DFT results

Task: estimate the DFT (r2SCAN) result for Y<sub>5</sub>CaS<sub>6</sub> (C2/m, No. 12).
Answer: energy above the convex hull 8 meV/atom, atomization energy per atom 5.66 eV per atom, electronic density of states at the Fermi level N(E<sub>F</sub>) 0.38 per eV per atom, unenhanced Sommerfeld coefficient γ 10.7 mJ/(mol K²) and volumetric mass density 4.40 g cm⁻³

Q: What does r2SCAN+rVV10 give for TiZr<sub>4</sub>Te<sub>8</sub> (C2/m, No. 12)?
A: The energy above the convex hull is 0.0 meV/atom, the atomization energy per atom is 4.81 eV per atom, the electronic density of states at the Fermi level N(E<sub>F</sub>) is 0.42 per eV per atom, the unenhanced Sommerfeld coefficient γ is 13.0 mJ/(mol K²), the volumetric mass density is 6.48 g cm⁻³ and the formation enthalpy with spin-orbit coupling is -1.045 eV per atom.

Task: estimate the PBEsol+DMFT result for PdCoLa<sub>2</sub>Ge<sub>2</sub>N<sub>2</sub> (P-4m2, No. 115).
Answer: γ<sub>el</sub> 9.184 mJ/(mol K²)

Q: What does PBEsol+DMFT give for a (100)-oriented film of WTa<sub>2</sub>B<sub>2</sub> (about 12 Å thick (on the ordered crystal's own axes), with Ti for the outermost Ta)?
A: The γ<sub>el</sub> is 6.960 mJ/(mol K²).